Computed values

Y4ScIr5 [P4/mmm], 193Ir Mössbauer spectrum by r2SCAN => mean isomer shift against Ir metal 1.29 mm/s
Sr7Ir4O19 [P-1], Mössbauer signal from 193Ir nuclei by r2SCAN => mean isomer shift against Ir metal 0.81 mm/s